P4Se3 (R-3m, rhombohedral) was studied in rVV10, where its volume of the conventional unit cell (hexagonal axes, 21 atoms) equals 444.4 Å³.
IrGe (Pnma, orthorhombic) was studied in r2SCAN, where its volume of the conventional unit cell (Z = 4) equals 125.0 Å³.